Computed values

## cubic perovskite TlNiF3 (space group Pm-3m), +2% biaxial strain in the (110) plane, other dimensions held
PBEsol+DMFT results
largest local d moment surviving at long times in the paramagnet: 1.942 μ_B
maximum instantaneous local moment of a d shell: 1.957 μ_B

## Co2FeSi (space group Fm-3m), -1.5% uniaxial strain along [111]
PBEsol+DMFT results
largest local d moment surviving at long times in the paramagnet: 2.465 μ_B
maximum instantaneous local moment of a d shell: 2.683 μ_B

## orthorhombic Ni₃Cu₅ (space group Fmmm)
PBEsol+DMFT results
largest local d moment surviving at long times in the paramagnet: 0.245 μ_B
maximum instantaneous local moment of a d shell: 0.984 μ_B
quasiparticle mass enhancement factor m*/mb: 1.753

## tetragonal Ti₄MnCu₃ (space group P4/mmm)
PBEsol+DMFT results
largest local d moment surviving at long times in the paramagnet: 0.572 μ_B
maximum instantaneous local moment of a d shell: 1.832 μ_B
quasiparticle mass enhancement factor m*/mb: 1.430

## tetragonal VMnRu₂ (space group P4/mmm)
PBEsol+DMFT results
largest local d moment surviving at long times in the paramagnet: 3.276 μ_B
maximum instantaneous local moment of a d shell: 3.515 μ_B

## Ta2MoPd (space group P4/mmm)
PBEsol+DMFT results
largest local d moment surviving at long times in the paramagnet: 0.043 μ_B
maximum instantaneous local moment of a d shell: 1.671 μ_B
quasiparticle mass enhancement factor m*/mb: 1.020

## Zr2VCr2N5 (space group R3m), on the lattice of Ti2VCr2N5
PBEsol+DMFT results
largest local d moment surviving at long times in the paramagnet: 1.767 μ_B
maximum instantaneous local moment of a d shell: 2.361 μ_B

## tetragonal Hf₂MnIn (space group P4/mmm)
PBEsol+DMFT results
largest local d moment surviving at long times in the paramagnet: 0.170 μ_B
maximum instantaneous local moment of a d shell: 1.780 μ_B
quasiparticle mass enhancement factor m*/mb: 1.117